Computed values

MnGa in Pm-3m was studied in DFT (LDA), where its cell volume equals 23.73 Å³ and its number of formula units Z equals 1.